| Formula | Space group | Theory | Result |
|---|---|---|---|
| 3R-tantalum diselenide | R3m, No. 160 | r2SCAN+rVV10, for the best-conducting or the mean polarisation | photon energy at which transitions between bands give an ε2 of 1 for the best-conducting or the mean polarisation 1.24 eV; energy of the lowest plasmon for the best-conducting or the mean polarisation 0.70 eV |
| Ti₂Sn | P6₃/mmc, No. 194 | PET-OMAD-S (machine-learned potential) | shear modulus (Hill average) 53.60 GPa; Young's modulus (Hill average) 139.0 GPa; elastic constant C11 198.1 GPa; elastic constant C12 120.2 GPa; elastic constant C13 28.42 GPa; elastic constant C33 273.6 GPa |